DFT results

At the r2SCAN level, AgMg<sub>3</sub>Y<sub>2</sub> in Pmm2, #25 shows a ρλ figure of merit along the worst transport axis of 18.4 ×10⁻¹⁶ Ω m² and a spin polarization of the current of 6 %.
At the r2SCAN level, Pt<sub>2</sub>PdLa<sub>3</sub> in R-3c, #167 shows a ρλ figure of merit along the worst transport axis of 23.5 ×10⁻¹⁶ Ω m².
At the r2SCAN level, Ti5Os2 in R-3m shows a ρλ figure of merit along the worst transport axis of 21.6 ×10⁻¹⁶ Ω m².
At the r2SCAN level, LaSi<sub>3</sub> in P6<sub>3</sub>/mmc, #194 shows a ρλ figure of merit along the worst transport axis of 25.1 ×10⁻¹⁶ Ω m².
At the r2SCAN level, Ga<sub>2</sub>InCa<sub>8</sub> in C2/m, #12 shows a ρλ figure of merit along the worst transport axis of 147 ×10⁻¹⁶ Ω m² and a spin polarization of the current of 53 %.
According to r2SCAN, Mg<sub>3</sub>Si<sub>2</sub> in C2/c, #15 has a ρλ figure of merit along the worst transport axis of 41.2 ×10⁻¹⁶ Ω m².
According to r2SCAN, AlCoNb in Amm2, #38 has a ρλ figure of merit along the worst transport axis of 45.4 ×10⁻¹⁶ Ω m².
At the r2SCAN level, GaCr<sub>2</sub>Mo in Ama2, #40 shows a ρλ figure of merit along the worst transport axis of 21.0 ×10⁻¹⁶ Ω m².